At the r2SCAN+rVV10 level, KSnC2O4F (P2_1/c, monoclinic) shows a heat capacity per unit mass at constant volume and 298 K of 0.584 J/(g K).
According to r2SCAN+U, CrCaLiF6 (P-31c, trigonal) has a heat capacity per unit mass at constant volume and 298 K of 0.865 J/(g K).
According to r²SCAN, MgAs2O6 (P-31m, trigonal) has a heat capacity per unit mass at constant volume and 298 K of 0.556 J/(g K).
According to r2SCAN+rVV10, grumiplucite (HgBi2S4) has a heat capacity per unit mass at constant volume and 298 K of 0.220 J/(g K).
According to r²SCAN, Cu4In3AlSe8 (P1) has a heat capacity per unit mass at constant volume and 298 K of 0.301 J/(g K).
According to r²SCAN, Sr6BiAl(BO3)6 (R-3) has a heat capacity per unit mass at constant volume and 298 K of 0.485 J/(g K).
At the r²SCAN level, NbO5As (P4/n, tetragonal) shows a heat capacity per unit mass at constant volume and 298 K of 0.502 J/(g K).
At the r2SCAN+U level, CrIrF6 (R-3) shows a heat capacity per unit mass at constant volume and 298 K of 0.442 J/(g K).
At the r²SCAN level, VTaO5 (P2_1/c, monoclinic) shows a heat capacity per unit mass at constant volume and 298 K of 0.414 J/(g K).
According to r²SCAN, NaKO (P4/nmm, tetragonal) has a heat capacity per unit mass at constant volume and 298 K of 0.873 J/(g K).
At the r²SCAN level, K4FrF5 (C2/m, monoclinic) shows a heat capacity per unit mass at constant volume and 298 K of 0.501 J/(g K).
According to r2SCAN+U, MoV2TiO6 (R3, rhombohedral) has a heat capacity per unit mass at constant volume and 298 K of 0.557 J/(g K).
According to r²SCAN, Cs2Mo3O12Se (P6_3, hexagonal) has a heat capacity per unit mass at constant volume and 298 K of 0.412 J/(g K).
According to r²SCAN, Ca2BiTaO6 (Cmc21) has a heat capacity per unit mass at constant volume and 298 K of 0.354 J/(g K).
According to r2SCAN+rVV10, CuK5PoO2 (P4/mmm, tetragonal) has a heat capacity per unit mass at constant volume and 298 K of 0.416 J/(g K).
According to r2SCAN+U, V2NiO6 (C2/m, monoclinic) has a heat capacity per unit mass at constant volume and 298 K of 0.632 J/(g K).
According to r²SCAN, B2 KF has a heat capacity per unit mass at constant volume and 298 K of 0.811 J/(g K).
At the r2SCAN+rVV10 level, Ga2CuCl8 (P2_1/c, monoclinic) shows a heat capacity per unit mass at constant volume and 298 K of 0.518 J/(g K).
According to r2SCAN+rVV10, Zn(NO3)2·2H2O (P2_1/c, monoclinic) has a heat capacity per unit mass at constant volume and 298 K of 0.920 J/(g K).
At the r²SCAN level, Sr2PbF6 (Immm) shows a heat capacity per unit mass at constant volume and 298 K of 0.416 J/(g K).
At the r2SCAN+U level, VBaOF4 (Fdd2, orthorhombic) shows a heat capacity per unit mass at constant volume and 298 K of 0.517 J/(g K).
According to r2SCAN+rVV10, C4H7ON (P-1, triclinic) has a heat capacity per unit mass at constant volume and 298 K of 1.20 J/(g K).
At the r2SCAN+rVV10 level, C2HK5N4 (P4/ncc, tetragonal) shows a heat capacity per unit mass at constant volume and 298 K of 0.818 J/(g K).
According to r²SCAN, RhO(OH) (Pmn21) has a heat capacity per unit mass at constant volume and 298 K of 0.395 J/(g K).
According to r²SCAN, Ti5CaO11 (Pnma, orthorhombic) has a heat capacity per unit mass at constant volume and 298 K of 0.694 J/(g K).
According to r²SCAN, Pb2Li6O7 (P-1, triclinic) has a heat capacity per unit mass at constant volume and 298 K of 0.513 J/(g K).
At the r²SCAN level, WYN3 (P2_1/m, monoclinic) shows a heat capacity per unit mass at constant volume and 298 K of 0.289 J/(g K).
According to r²SCAN, Ag2SeS3 (Cc, monoclinic) has a heat capacity per unit mass at constant volume and 298 K of 0.357 J/(g K).
At the r2SCAN+U level, Co2(OH)3Br (C2/m) shows a heat capacity per unit mass at constant volume and 298 K of 0.590 J/(g K).
At the r²SCAN level, ErMoO4Cl (C2/m) shows a heat capacity per unit mass at constant volume and 298 K of 0.378 J/(g K).
According to r²SCAN, TiGd2O5 (P2_1/c, monoclinic) has a heat capacity per unit mass at constant volume and 298 K of 0.354 J/(g K).
According to r2SCAN+rVV10, InAuSe2 (P4_2/m, tetragonal) has a heat capacity per unit mass at constant volume and 298 K of 0.204 J/(g K).